PET-OMAD-S (machine-learned potential) gives beryllium zinc telluride (BeZn3Te4) (No. 215) a unit cell volume (Z = 1) of 211.6 Å³.
r²SCAN+U predicts that CuAl2O4 (copper aluminate) (No. 141) has a volume of the unit cell (Z = 4) of 261.5 Å³.
DFT-LDA predicts that SrTiO3 (strontium titanate) (No. 38) (remark: doubtful) has a unit cell volume (Z = 2) of 115.3 Å³.
DFT (PBEsol) gives Al4In2P2As3Sb (Cm) a unit cell volume of 591.5 Å³ and a number of formula units Z of 2.